Simulation summary

Formula; Space group; Theory; Result
CrRh8; I4/mmm; r2SCAN; conventional cell volume (18 atoms) 245.7 Å³
PdF4; R-3; r2SCAN; cell volume V (hexagonal axes, Z = 9) 570.1 Å³